Within DFT (r2SCAN), GaAl₄N₂As₃ (No. 119) is found to have a cell volume of 336.9 Å³ and a number of formula units Z of 2.
Within r2SCAN+rVV10, Ag6TlSe (Cmcm) is found to have a unit cell volume (32 atoms) of 633.6 Å³ and a volume per atom of 19.80 Å³.
Nb₂Pd₇ (No. 12) was studied in DFT (r2SCAN), where its unit cell volume equals 283.4 Å³ and its number of formula units Z equals 2.
Within DFT (r2SCAN), ScIrH₃ (No. 127) is found to have a unit-cell volume of 89.50 Å³, a number of formula units Z of 2 and a volume per atom of 8.950 Å³.
CaRh₃SiGe (No. 187) was studied in DFT (r2SCAN), where its volume of the unit cell equals 99.54 Å³ and its number of formula units Z equals 1.
Ni (R-3m) was studied in DFT (r2SCAN), where its cell volume V (hexagonal axes) equals 94.97 Å³ and its number of atoms in the cell equals 9.
Within r2SCAN+rVV10, Nb₂V₂O₇F₅ (No. 1) is found to have a cell volume V of 214.2 Å³ and a number of atoms in the cell of 16.
Within DFT (r2SCAN), Fe₂CoZn (No. 99) is found to have a cell volume of 47.76 Å³ and a number of formula units Z of 1.
HfNb₂Mo₅ (No. 139) was studied in DFT (r2SCAN), where its unit cell volume equals 266.7 Å³, its number of formula units Z equals 2 and its volume per atom equals 16.67 Å³.
Within DFT (r2SCAN), ZnSnAsSb (No. 24) is found to have a unit cell volume of 454.0 Å³, a number of formula units Z of 4 and a volume per atom of 28.37 Å³.
Cu3AgTiTe4 (I222) was studied in hybrid DFT (HSE06), where its cell volume (18 atoms) equals 456.4 Å³ and its volume per atom equals 25.36 Å³.
Within DFT (r2SCAN), NbV₃O₁₀ (No. 4) is found to have a unit cell volume of 429.0 Å³ and a number of atoms in the cell of 28.
Within DFT (LDA), Ga₂AlAsSe₃ (No. 8) is found to have a volume of the conventional unit cell (Z = 2) of 327.9 Å³.
SrPdInGa (R3m) was studied in DFT (r2SCAN), where its cell volume V (hexagonal axes, Z = 3) equals 298.3 Å³.
AgZn₇Ta₁₆O₄₈ (No. 8) was studied in r2SCANh, where its unit-cell volume (144 atoms) equals 1659 Å³ and its volume per atom equals 11.52 Å³.
Within PET-MAD-S 1.6 (machine-learned potential), AlSb (F-43m) is found to have a unit cell volume (Z = 4) of 236.5 Å³.
Within DFT (PBEsol), SmCo2Ge2 (I4/mmm) is found to have a unit cell volume (10 atoms) of 156.5 Å³ and a volume per atom of 15.65 Å³.
Within DFT (r2SCAN), NaPt5Be4 (P4/mmm) is found to have a conventional cell volume (10 atoms) of 126.3 Å³.
CdN₆ (No. 5) was studied in SevenNet-l3i5+D3(BJ) (machine-learned potential), where its unit cell volume equals 384.4 Å³ and its number of formula units Z equals 4.
Within hybrid DFT (HSE06), Y₃GaAlN₅ (No. 160) is found to have a conventional cell volume (hexagonal axes, 30 atoms) of 454.1 Å³.
Tl₂NaSmCl₆ (No. 225) was studied in DFT (PBEsol), where its unit-cell volume (40 atoms) equals 1174 Å³.
Li₂RhGaO₄ (No. 164) was studied in PET-OMAD-S+D3(BJ) (machine-learned potential), where its volume of the conventional unit cell (Z = 1) equals 88.25 Å³.
Pb5SnTe6 (C2/m) was studied in DFT (r2SCAN), where its cell volume (24 atoms) equals 827.7 Å³.
Within PET-OMAD-S (machine-learned potential), Hf₆PtAl₂ (No. 189) is found to have a conventional cell volume (9 atoms) of 177.6 Å³ and a volume per atom of 19.74 Å³.
Within DFT (r2SCAN), SrCa₂Ga₂As₄ (No. 12) is found to have a unit-cell volume (18 atoms) of 478.9 Å³.
Cs₂TaCl₆ (No. 164) was studied in DFT (LDA), where its cell volume equals 238.7 Å³, its number of atoms in the cell equals 9 and its volume per atom equals 26.52 Å³.
Within SevenNet-0 (machine-learned potential), MnPdNi₂ (No. 12) is found to have a volume of the conventional unit cell of 101.1 Å³ and a number of formula units Z of 2.
Within optB86b-vdW, chalcopyrite GaAlAs₂ (No. 122) is found to have a volume of the unit cell of 369.9 Å³ and a number of formula units Z of 4.
Within DFT (r2SCAN), Sc₄Ni₂In₃Si (No. 10) is found to have a cell volume of 753.2 Å³ and a number of formula units Z of 4.
Within RPBE, Mn₁₅Si₂₆ (No. 122) is found to have a conventional cell volume (164 atoms) of 1993 Å³.
Within DFT (r2SCAN), NaCu₄S₄ (No. 12) is found to have a volume of the unit cell of 334.4 Å³ and a number of atoms in the cell of 18.
CdHg₃S₄ (No. 38) was studied in DFT (PBEsol), where its volume of the unit cell equals 405.6 Å³, its number of formula units Z equals 2 and its volume per atom equals 25.35 Å³.